AlAmTeO6 in P-31c, #163 by DFT-r2SCAN -> Am-projected spin moment magnitude from a calculation with spin-orbit coupling 5.33 Bohr magnetons, spin contribution to the total magnetic moment with SOC 5.85 μB per formula unit
lead nickel tungstate in Fm-3m, #225 by r2SCAN+U -> Ni-projected spin moment magnitude from a calculation with spin-orbit coupling 1.72 Bohr magnetons
Tl3Mn2Br3Cl4 in Immm, #71 by r2SCAN+U+rVV10 -> Mn-projected spin moment magnitude from a calculation with spin-orbit coupling 4.39 Bohr magnetons
ZrTiCo2Ir2Zn2 in P-4m2, #115 by DFT-r2SCAN -> Co-projected spin moment magnitude from a calculation with spin-orbit coupling 1.24 Bohr magnetons
BiGaCrO5 in C2/c, #15 by r2SCAN+U -> Cr-projected spin moment magnitude from a calculation with spin-orbit coupling 1.89 Bohr magnetons, spin contribution to the total magnetic moment with SOC 1.99 μB per formula unit
Li2SrNpBr8 in P-1, #2 by r2SCAN+U -> Np-projected spin moment magnitude from a calculation with spin-orbit coupling 2.83 Bohr magnetons, spin contribution to the total magnetic moment with SOC 2.88 μB per formula unit
Cs2TcI6 in Fm-3m, #225 by r2SCAN+rVV10 -> Tc-projected spin moment magnitude from a calculation with spin-orbit coupling 2.35 Bohr magnetons
Sr3Fe2OsO9 in P-3m1, #164 by r2SCAN+U -> Fe-projected spin moment magnitude from a calculation with spin-orbit coupling 3.84 Bohr magnetons, Os-projected spin moment magnitude from a calculation with spin-orbit coupling 0.79 Bohr magnetons
Mn3Au11 in C2/m, #12 by DFT-r2SCAN -> Mn-projected spin moment magnitude from a calculation with spin-orbit coupling 4.29 Bohr magnetons
TaMnRuAl in P4mm by DFT-r2SCAN -> Mn-projected spin moment magnitude from a calculation with spin-orbit coupling 2.69 Bohr magnetons, Ru-projected spin moment magnitude from a calculation with spin-orbit coupling 0.16 Bohr magnetons